Simulation summary

Compound & Space group & System & Theory & Calculated band gap with spin-orbit coupling [eV] & lab value \\
\hline
RbAcO2 & R-3m, #166 & temperature: 300, carriers: holes, doping: 19 & r²SCAN's bands with HSE06's correction to the gap (with spin-orbit coupling) & 4.02 & - \\
guanajuatite (Bi2Se3) & - & temperature: 300, bands: hse06, carriers: electrons, doping: 19 & derived from HSE06 and from r²SCAN's bands fitted to HSE06's (with spin-orbit coupling) & 1.00 & Bi2Se3 (tetradymite type, R-3m): band gap 0.28 eV \\
RbCuPdSe5 & P21/m & - & derived from HSE06 and from r²SCAN's bands fitted to HSE06's (with spin-orbit coupling) & 1.75 & - \\
B1 AgCl & - & temperature: 300, carriers: holes, doping: 19 & r²SCAN's bands with HSE06's correction to the gap (with spin-orbit coupling) & 2.36 & band gap 3.2 eV (298 K) \\
ThH2I2 & P-3m1, #164 & temperature: 300, carriers: holes, doping: 19 & r²SCAN's bands with HSE06's correction to the gap (with spin-orbit coupling) & 2.62 & - \\
KAg2Cl3 & Immm & - & derived from HSE06 and from r²SCAN's bands with HSE06's correction to the gap (with spin-orbit coupling) & 2.68 & - \\
Rb2Pd3S4 & Fddd, #70 & - & derived from HSE06 and from r²SCAN's bands fitted to HSE06's (with spin-orbit coupling) & 2.33 & - \\